{"formula": "tetragonal sodium mercury iodide (Na₂HgI₄)", "sg": "No. 115", "xc": "r2SCAN with spin-orbit coupling", "share of the conduction edge's spins on one axis in r2SCAN [%]": 50, "spin splitting at the conduction edge in r2SCAN [meV]": 16, "share of the valence edge's spins on one axis in r2SCAN [%]": 50, "spin splitting at the valence edge in r2SCAN [meV]": 4}
{"formula": "tetragonal lead mercury zirconium sulfide (PbHgZrS₄)", "sg": "No. 82", "xc": "r2SCAN with spin-orbit coupling", "share of the conduction edge's spins on one axis in r2SCAN [%]": 50, "spin splitting at the conduction edge in r2SCAN [meV]": 469, "share of the valence edge's spins on one axis in r2SCAN [%]": 50, "spin splitting at the valence edge in r2SCAN [meV]": 2, "linear coefficient of the conduction edge's spin splitting in r2SCAN [eV Å]": 1.90}
{"formula": "TlPb2S2F", "sg": "P3m1", "xc": "r2SCAN with spin-orbit coupling", "share of the conduction edge's spins on one axis in r2SCAN [%]": 97, "valley splitting of the valence edge in r2SCAN [meV]": 0.000}
{"formula": "BaGaSiH", "sg": "P3m1", "xc": "r2SCAN with spin-orbit coupling", "share of the conduction edge's spins on one axis in r2SCAN [%]": 99, "spin splitting at the conduction edge in r2SCAN [meV]": 5, "spin splitting at the valence edge in r2SCAN [meV]": 9, "Rashba coefficient of the conduction edge in r2SCAN [eV Å]": 0.31, "valley splitting of the valence edge in r2SCAN [meV]": 0.000}